First-principles data

At the r²SCAN level, tetragonal Ca2HfO4 in I4/mmm shows a hole conductivity effective mass (directional harmonic mean) of 1.441 mₑ.
At the r²SCAN level, monoclinic MnPdO4 in P2_1/c shows a hole conductivity effective mass (directional harmonic mean) of 3.744 mₑ and a largest local spin magnetic moment μ_spin of 2.713 μ_B.
According to rev-vdW-DF2, rhombohedral Sr2TeCl2 in R-3m has a hole conductivity effective mass (directional harmonic mean) of 0.676 mₑ, a G_Hill of 9.79 GPa, a Young's modulus E in the Hill approximation of 24.99 GPa, a C11 of 51.48 GPa and a C12 of 14.85 GPa.
At the r²SCAN+D3(BJ) level, cinnabar (HgS) in P3_221 shows a hole conductivity effective mass (directional harmonic mean) of 1.189 mₑ.
According to rMS-RPBEl, monoclinic ordered BeZnTe0.5S1.5 in Cm (remark: doubtful) has a hole conductivity effective mass (directional harmonic mean) of 0.357 mₑ.
At the GGA-PBEsol level, orthorhombic GaB2P3 in Imm2 shows a hole conductivity effective mass (directional harmonic mean) of 0.277 mₑ, a G_Hill of 104.1 GPa, a Young's modulus E in the Hill approximation of 247.7 GPa, a Poisson's ratio (Voigt–Reuss–Hill average) of 0.190 and an estimated Vickers hardness (empirical correlation) of 15.72 GPa.
According to DFT-LDA, orthorhombic GaAsO4 in Cmmm has a hole conductivity effective mass (directional harmonic mean) of 1.275 mₑ, a G_Hill of 87.97 GPa, a Young's modulus E in the Hill approximation of 232.0 GPa, a Poisson's ratio (Voigt–Reuss–Hill average) of 0.318 and a polycrystalline longitudinal elastic wave velocity vl of 7.375 km/s.
At the r²SCAN level, rhombohedral Cd4Zn3Se7 in R3m shows a hole conductivity effective mass (directional harmonic mean) of 0.312 mₑ.
According to DFT-LDA, a sheet of 1T-HfSe2 in P-3m1 (4 layers) has a hole conductivity effective mass (directional harmonic mean) of 0.161 mₑ.
At the rev-vdW-DF2 level, monoclinic CaPbCl4 in C2/m (remark: doubtful) shows a hole conductivity effective mass (directional harmonic mean) of 0.924 mₑ.
According to TASK, Mg3Ge2CN6 in C2/m has a hole conductivity effective mass (directional harmonic mean) of 0.970 mₑ.
According to TASK, orthorhombic Al7BSb8 in Imm2 has a hole conductivity effective mass (directional harmonic mean) of 0.333 mₑ.